Simulation summary

monoclinic RuSc4Sb (P21/m, monoclinic) was studied in r²SCAN, where its orbital-resolved DOS at EF for Sc 3d (eV⁻¹ per Sc atom) equals 0.64, its orbital-resolved DOS at EF for Ru 4d (eV⁻¹ per Ru atom) equals 0.24, its orbital-resolved DOS at EF for Sb 5s (eV⁻¹ per Sb atom) equals 0.012 and its orbital-resolved DOS at EF for Sb 5p (eV⁻¹ per Sb atom) equals 0.074.

Within vdW-DF-C09, rhombohedral Sn2NiPd3Sb6 (R-3, rhombohedral) (+1% (10-10) biaxial strain) is found to have a calculated bandgap energy of 0.00 eV.

Within r²SCAN+D3(BJ), In2Te3 (P3m1) is found to have a formation energy from the elements of -0.16 eV per atom. As measured, In2Te3 (F-43m) has a formation enthalpy of -47.4 kcal/mol (298 K, combustion calorimetry).

Within r²SCAN, orthorhombic Ti2Ba3O7 (Fmm2, orthorhombic) is found to have a highest linear electro-optical (Pockels) coefficient of 23.5 pm/V, a largest EO figure of merit n³r of 249 pm/V and a maximum electro-optic figure of merit n³r/ε (ε along the field) of 7.46 pm/V.

Within r²SCAN with HSE06 band edges, diiron phosphide/zinc oxide (0001) (remark: this method failed its lab check) is found to have an n-type SBH of 0.26 eV and a p-type SBH of 2.23 eV.

Within r²SCAN, rhombohedral Al3La2Ge (R-3m, rhombohedral) is found to have an orbital-resolved DOS at EF for La 5d (eV⁻¹ per La atom) of 0.70, an orbital-resolved DOS at EF for La 4f (eV⁻¹ per La atom) of 0.10, an orbital-resolved DOS at EF for Al 3p (eV⁻¹ per Al atom) of 0.19, an orbital-resolved DOS at EF for Ge 4s (eV⁻¹ per Ge atom) of 0.067 and an orbital-resolved DOS at EF for Ge 4p (eV⁻¹ per Ge atom) of 0.19.

Ba6Sr3In2As6Te3 (Aem2) was studied in r²SCAN+rVV10, where its formation energy from the elements equals -1.44 eV per atom.

orthorhombic V4Y3LaO16 (C222, orthorhombic) (T/K = 300) was studied in r²SCAN, where its median phonon MFP for thermal transport equals 29 nm, its thermal-conductivity-weighted median phonon group velocity equals 3.5 km/s and its median τ of heat-carrying phonons equals 7.3 ps.